## Pd5ZnP [P4/mmm]
r2SCAN results
unit cell volume (Z = 1): 103.0 Å³

## RbMnCl₂F [P4/mmm, tetragonal]
r²SCAN+U results
cell volume V: 111.9 Å³
number of formula units Z: 1

## Er₂V₁₂GaGe₁₁ [P6̄m2, hexagonal]
PBE results
unit-cell volume (26 atoms): 404.8 Å³

## Sn2AsSe [R-3m]
r2SCAN results
volume of the unit cell (hexagonal axes, Z = 3): 302.9 Å³
volume per atom: 25.24 Å³

## W₅MoN₆ [P3m1, trigonal]
PET-OMAD-S (machine-learned potential) results
unit cell volume (12 atoms): 138.1 Å³

## AgAuO₂ [Pmmm, orthorhombic]
LDA results
unit-cell volume: 56.72 Å³
number of formula units Z: 1

## YSc [C2/m, monoclinic]
r2SCAN results
conventional cell volume (8 atoms): 232.3 Å³

## AlCrF₆ [R3̄, rhombohedral]
r²SCAN+U results
volume of the conventional unit cell (hexagonal axes): 268.6 Å³
number of atoms in the cell: 24

## zincblende GaBi
CHGNet 0.3.0 (machine-learned potential) results
volume of the unit cell (8 atoms): 265.6 Å³

## Ca₂FeRu₃Si₂P₂ [Ima2, orthorhombic]
PBEsol results
cell volume V (Z = 4): 624.3 Å³
volume per atom: 15.61 Å³

## Ga3Al2As5 [R3m]
PET-OMAD-S (machine-learned potential) results
cell volume (hexagonal axes, 30 atoms): 684.3 Å³

## BaEuIr2Ge6 [Amm2]
r2SCAN results
unit cell volume (20 atoms): 409.9 Å³